Y₃Fe₂Ru₄(120) (P1̄) by r²SCAN+rVV10 → surface energy 2.24 J/m2